Q: What does r2SCAN+D3(BJ) give for Al2GaInS2Se2 [Cm, no. 8] (remark: doubtful)?
A: The c lattice constant is 10.48 Å.

Task: estimate the DFT-r2SCAN result for ordered Sn0.5Ge3.5C [I-4m2, no. 119] (+1.5% [100] uniaxial strain).
Answer: c lattice constant 27.44 Å, density 5.619 g cm⁻³, mean nearest-neighbour distance 2.259 Å, minimum distance from Ge to its nearest neighbors 2.126 Å, maximum first-shell bond length around germanium 2.401 Å and avg. transverse strain ε_T -0.510 %